{"formula": "pyrite-type SiAs2", "xc": "vdW-DF-cx", "unit cell volume (12 atoms) [Å³]": 220.8}
{"formula": "monoclinic Pb2Ge3C", "sg": "Cm", "xc": "r²SCAN+rVV10+SOC", "unit cell volume [Å³]": 282.5, "number of formula units Z": 2}
{"formula": "monoclinic LiNb3O8", "sg": "C2/c", "xc": "r2SCAN", "unit cell volume [Å³]": 551.8, "number of formula units Z": 4, "volume per atom [Å³]": 11.50}
{"formula": "trigonal Zr3SSe3Te2", "sg": "P3m1", "xc": "vdW-DF-cx", "unit cell volume (9 atoms) [Å³]": 230.6, "volume per atom [Å³]": 25.63}
{"formula": "orthorhombic Al8Te3Se", "sg": "Amm2", "xc": "r2SCAN", "remark": "doubtful: it relaxed to a cell whose proportions differ from the given one's by over 8%", "unit cell volume (24 atoms) [Å³]": 555.8, "volume per atom [Å³]": 23.16}
{"formula": "monoclinic C7H6ClNO5", "sg": "P2_1", "xc": "r²SCAN+rVV10", "unit cell volume (40 atoms) [Å³]": 391.2, "volume per atom [Å³]": 9.780}
{"formula": "tetragonal La2RhAl4Si2", "sg": "I4/mmm", "xc": "r2SCAN", "unit cell volume (18 atoms) [Å³]": 367.6}
{"formula": "SrCa2YS4", "sg": "P2/m", "xc": "r2SCAN", "unit cell volume (Z = 1) [Å³]": 187.3, "volume per atom [Å³]": 23.41}
{"formula": "tetragonal TiCoNiAl", "sg": "P4mm", "xc": "PBE", "unit cell volume (Z = 1) [Å³]": 50.97, "volume per atom [Å³]": 12.74}
{"formula": "monoclinic TaNiOs2", "sg": "C2/m", "xc": "r2SCAN", "unit cell volume [Å³]": 335.8, "number of formula units Z": 6, "volume per atom [Å³]": 13.99}
{"formula": "tetragonal Rb2PdF5", "sg": "P4/mmm", "xc": "SOGGA", "unit cell volume (8 atoms) [Å³]": 152.3}
{"formula": "cubic YGa3", "sg": "Pm-3m", "xc": "optB88-vdW", "unit cell volume [Å³]": 78.24, "number of atoms in the cell": 4}
{"formula": "orthorhombic CaZnSiO4", "sg": "Cmcm", "xc": "r2SCAN", "unit cell volume (Z = 4) [Å³]": 336.6}
{"formula": "BaSrHf2S6", "sg": "P-6m2", "xc": "PBE", "unit cell volume (10 atoms) [Å³]": 250.8}
{"formula": "orthorhombic ScAl2Te4", "sg": "Imma", "xc": "r2SCAN", "unit cell volume [Å³]": 822.5, "number of atoms in the cell": 28}
{"formula": "hexagonal HfCuSi", "sg": "P6_3/mmc", "xc": "SevenNet-0 (machine-learned potential)", "unit cell volume [Å³]": 93.00, "number of formula units Z": 2}